First-principles data

U3Ni3Sn4 (space group No. 220), (110) slab by DFT (r2SCAN) → surface energy γ 1.29 J m-2
VWS8 (space group No. 1), (001) slab by r2SCAN+D4 → surface energy γ 0.09 J m-2
Hf3MoRu2 (space group P4/mmm), (110) surface, 4.5 Å film by MACE-MPA-0 (machine-learned potential) → surface energy γ 1.97 J m-2
CaNiAgGe (space group No. 129), (100) slab, 7.9 Å slab by DFT-LDA (remark: doubtful: it includes the strain energy of another functional's geometry) → surface energy γ 0.87 J m-2
LiBeSb (space group No. 160), (11-23) slab by r2SCAN+rVV10 → surface energy γ 0.95 J m-2
GeSi2N2 (space group No. 36), (110) slab by DFT (r2SCAN) → surface energy γ 1.85 J m-2
IrCo3Ni (space group R3m), (11-20) surface, 6.4 Å film by MACE-MPA-0 (machine-learned potential) → surface energy γ 2.38 J m-2
Mg2SiO4 (space group No. 36), (131) slab by DFT (r2SCAN) → surface energy γ 0.93 J m-2
HoAlO3 (space group No. 221), (110) slab by DFT (r2SCAN) (remark: perhaps lowered by a distortion) → surface energy γ 4.54 J m-2
LaRu2SnN (space group No. 63), (131) slab by DFT (r2SCAN) → surface energy γ 1.36 J m-2
Sc6Os7Al16 (space group No. 225), (110) slab by DFT (r2SCAN) → surface energy γ 1.87 J m-2
SrAg9Al2 (space group No. 141), (210) slab by DFT (r2SCAN) → surface energy γ 0.89 J m-2